DFT results

With DFT-r2SCAN, we obtain for Pd₄InSn₁₂ (Im3̄) a 400–700 nm absorption cross section per volume of a sphere in water in the small-particle limit of 11 μm²/μm³ and a 700–1350 nm absorption cross section per volume of a sphere in water in the small-particle limit of 2.9 μm²/μm³. With DFT-r2SCAN, we obtain for SnBiP₂ (R3̄m) a 400–700 nm absorption cross section per volume of a sphere in water in the small-particle limit of 5.3 μm²/μm³ and a 700–1350 nm absorption cross section per volume of a sphere in water in the small-particle limit of 2.2 μm²/μm³. Calculations on VMoNi₆ (Pmm2) with DFT-r2SCAN yield a 400–700 nm absorption cross section per volume of a sphere in water in the small-particle limit of 6.7 μm²/μm³ and a 700–1350 nm absorption cross section per volume of a sphere in water in the small-particle limit of 2.4 μm²/μm³. With DFT-r2SCAN, we obtain for Hf₆Rh₅Pd (Immm) a 400–700 nm absorption cross section per volume of a sphere in water in the small-particle limit of 23 μm²/μm³ and a 700–1350 nm absorption cross section per volume of a sphere in water in the small-particle limit of 5.4 μm²/μm³. With DFT-r2SCAN, we obtain for Sc₂PdAl (P4/mmm) a 400–700 nm absorption cross section per volume of a sphere in water in the small-particle limit of 20 μm²/μm³ and a 700–1350 nm absorption cross section per volume of a sphere in water in the small-particle limit of 5.7 μm²/μm³. Calculations on WC-type NbN with DFT-r2SCAN yield a 400–700 nm absorption cross section per volume of a sphere in water in the small-particle limit of 5.5 μm²/μm³ and a 700–1350 nm absorption cross section per volume of a sphere in water in the small-particle limit of 1.9 μm²/μm³. Calculations on PdInBi (F4̄3m) with DFT-r2SCAN yield a 400–700 nm absorption cross section per volume of a sphere in water in the small-particle limit of 18 μm²/μm³ and a 700–1350 nm absorption cross section per volume of a sphere in water in the small-particle limit of 4.7 μm²/μm³. Calculations on CaScNi₄ (F4̄3m) with DFT-r2SCAN yield a 400–700 nm absorption cross section per volume of a sphere in water in the small-particle limit of 18 μm²/μm³ and a 700–1350 nm absorption cross section per volume of a sphere in water in the small-particle limit of 4.5 μm²/μm³. Calculations on La₈PtAu₂ (C2/m) with DFT-r2SCAN yield a 400–700 nm absorption cross section per volume of a sphere in water in the small-particle limit of 20 μm²/μm³ and a 700–1350 nm absorption cross section per volume of a sphere in water in the small-particle limit of 3.8 μm²/μm³. Calculations on Sr₂PtGe₃ (Fmmm) with DFT-r2SCAN yield a 400–700 nm absorption cross section per volume of a sphere in water in the small-particle limit of 13 μm²/μm³ and a 700–1350 nm absorption cross section per volume of a sphere in water in the small-particle limit of 6.8 μm²/μm³. With DFT-r2SCAN, we obtain for Ti₄NiZn₅ (P4/mmm) a 400–700 nm absorption cross section per volume of a sphere in water in the small-particle limit of 16 μm²/μm³ and a 700–1350 nm absorption cross section per volume of a sphere in water in the small-particle limit of 6.4 μm²/μm³. With r2SCAN+rVV10, we obtain for Ba₂IrPtN (P4/mmm) a 400–700 nm absorption cross section per volume of a sphere in water in the small-particle limit of 18 μm²/μm³ and a 700–1350 nm absorption cross section per volume of a sphere in water in the small-particle limit of 5.5 μm²/μm³.